Calculations on SrLa5Te8 (I-4) with r²SCAN+rVV10 yield an elastic constant C11 of 99.3 GPa, an elastic constant C12 of 28.4 GPa, an elastic constant C13 of 28.9 GPa, an elastic constant C33 of 99.4 GPa, an elastic constant C44 of 22.5 GPa and an elastic constant C66 of 21.9 GPa.

Calculations on IrNi7 (Fm-3m) (+1.5% [001] uniaxial strain) with MACE-MPA-0 (machine-learned potential) yield an E(ε) − E(0) of 1.477 meV/atom and a uniaxial normal stress (compression negative) of 2.804 GPa.

With r2SCAN meta-GGA, we obtain for Mg6AuBi2 (P-62m) (remark: metallic, and in good metals electrons carry most of the heat) a K/G of 2.39, a longitudinal elastic wave velocity (v_l) of 3.55 km s⁻¹, a transverse elastic wave velocity v_t of 1.84 km s⁻¹, an average sound velocity of 2.06 km s⁻¹, a Debye characteristic temperature of 215 K and a theoretical minimum κ_L of 0.49 W/mK.

With vdW-DF3-opt2, we obtain for KSbSe2 (P-1) a formation energy from the elements of -0.70 eV per atom.

Calculations on Ca2ScZrAs4 (P2/m) with r2SCAN meta-GGA yield a formation energy from the elements of -1.38 eV per atom.

Calculations on Mg2Co3O8 (P63mc) with r²SCAN+U yield an energy above the ground-state hull of 79 meV/atom and a mass per unit volume of 4.60 g/cc.

Calculations on Tl2BiO5 (C2/c) (-2.25% [100] uniaxial strain) with MACE-MPA-0 (machine-learned potential) yield an E(ε) − E(0) of 1.310 meV/atom and a uniaxial normal stress (compression negative) of -1.141 GPa.

Calculations on CsNiBr3 (P63/mmc) with r²SCAN+U+rVV10 yield a magnetic moment per atom of 0.00 μB/atom.

Calculations on marcasite-type FeP2 (Pnnm) with r2SCAN meta-GGA yield a shear modulus G of 170 GPa and a Young's modulus (Y) of 392 GPa.

Calculations on CsBiSSe (R3m) (+0.8% biaxial strain in the (0001) plane) with TASK yield a hole eff. mass (directional harmonic avg.) of 1.052 m_e.

Calculations on the Cu_In defect in YInO3 (P63cm) (on 1 of 6 sublattice sites) with PBEsol+DMFT yield a largest long-lived d-shell local moment in the paramagnetic state of 0.027 μ_B and a maximum equal-time d-shell moment of 0.830 μ_B.

Calculations on NbPd3Zn2 (P4/mmm) with DFT-LDA yield a N(E) within ~0.2 eV of E_F of 0.400 states/eV per atom.

With r²SCAN with spin–orbit coupling, we obtain for electrons as charge carriers in Nb3S5 (P1) (remark: The undoped crystal's own electrons and holes change the coefficient by 10 μV/K or more up to 10²⁰ per cm³ at 300 K, up to 10²¹ at 600 K and up to 10²¹ at 900 K, and the second set's often at heavier doping and lower temperature too. Those values, of which some even have their sign reversed, hang on the overlap, and on giving electrons and holes the same relaxation time. r2SCAN can close a real gap. HSE06 gives these bands no gap) a (S²σ/τ)_max at T = 300 K of 6.2 ×10¹⁰ W/(m K² s), a (S²σ/τ)_max at T = 600 K of 5.8 ×10¹⁰ W/(m K² s) and a (S²σ/τ)_max at T = 900 K of 1.8 ×10¹⁰ W/(m K² s).

Calculations on Ca3Ga2Si2 (Immm) with r2SCAN meta-GGA yield an EFG tensor eigenvalue V_zz for Ga of 3.36 ×10²¹ V/m², an asymmetry parameter η of the Ga EFG tensor of 0.68, an absolute value of the nuclear quadrupole coupling constant of gallium of 13.9 MHz, a highest Ga NQR frequency of 7.48 MHz, an EFG tensor eigenvalue V_zz for Si of -1.09 ×10²¹ V/m² and an asymmetry parameter η of the Si EFG tensor of 0.85.

Calculations on W3Co on amorphous ZrO2 with r²SCAN with HSE06 band edges (remark: a learned potential made the glass; doubtful) yield a barrier height Φ_Bp of 3.787 eV.

Calculations on fcc Cu (100) covered by orthorhombic ZrPtGe (100), coincidence cell 3 with r²SCAN+rVV10 yield a separation work of 3.27 J m-2, a smallest cross-interface atomic separation of 2.36 angstrom and an interfacial contact potential of -0.970 eV.